Computed values

Task: estimate the DFT (PBEsol) result for Ca2CeIn9 (space group I4/mmm, No. 139) (remark: another spin order may be lower).
Answer: magnetic moment 0.73 μB per formula unit

Q: What does AM05 give for TiV2MoO6 (space group R3, No. 146) (remark: other calculations of this phase find no net moment)?
A: The magnetic moment is 2.01 μB/formula unit.

Task: estimate the r2SCAN+U+rVV10 result for FeZrF7 (space group Cmme, No. 67).
Answer: magnetic moment 0.00 μB per formula unit

Q: What does DFT-LDA give for HoHfGe (space group P4/nmm, No. 129) (remark: 4f moments left out)?
A: The magnetic moment is 0.00 μB per formula unit.